formula	symmetry	functional	result
alpha-Li2IrO3	-	r²SCANh	unit cell volume (Z = 4) 211.0 Å³
TlGa3Ge4Te4	Cm	PBE+D3(BJ)	volume of the conventional unit cell 685.9 Å³; number of atoms in the cell 24
rock-salt BaTe	-	revTPSS	volume of the unit cell 348.6 Å³; number of formula units Z 4
SiGe7	Amm2	PET-OMat-S (machine-learned potential)	cell volume 374.7 Å³; number of formula units Z 2; volume per atom 23.42 Å³
BaMn2P2	P-3m1, #164	r²SCAN	unit-cell volume (Z = 1) 114.5 Å³; volume per atom 22.91 Å³
Cs2Na2HgAs2	R-3m, #166	PET-MAD-S 1.6 (machine-learned potential)	conventional cell volume (hexagonal axes, Z = 3) 806.5 Å³
NaCrAs	P4/nmm	PBE	conventional cell volume (Z = 2) 114.5 Å³
NaYCl2Br2	R3m, #160	PBEsol	unit cell volume (hexagonal axes, Z = 3) 488.4 Å³